Calculated properties

| Formula | Space group | Case | Functional | Result |
|---|---|---|---|---|
| CrLiS₄Sn | Imma, #74 | - | r²SCAN | Cr quadrupolar coupling constant C_Q (absolute value) 2.93 MHz; frequency of the uppermost Cr NQR line 1.48 MHz; electric field gradient V_zz at Sn -3.70 ×10²¹ V/m²; η_Q(Sn) 0.33 |
| CaGa₄Pt₂ | Pnma, #62 | - | r²SCAN | mean Ca Bader volume 12.8 Å³; mean Pt Bader volume 24.4 Å³; mean Ga Bader volume 15.2 Å³ |
| Cu4SiGeTe6 | Cm | -2.4% biaxial strain in the (100) plane | HSE12s | V/N 26.0 Å³ per atom |
| NiSb₂Te₅ | C2/m, #12 | - | r²SCAN+rVV10 | theoretical density 6.74 g/cc; energy relative to the most stable decomposition products 120 meV/atom; energy of cohesion 2.93 eV per atom; Fermi-level density of states 0.42 per eV per atom |